At the r2SCAN meta-GGA level, BaMn₄As₃ (#123) shows a volume of the conventional unit cell of 168.9 Å³ and a number of formula units Z of 1.
At the HSE06 hybrid DFT level, Hf₂AlN₃ (#71) shows a volume of the conventional unit cell (Z = 2) of 127.5 Å³.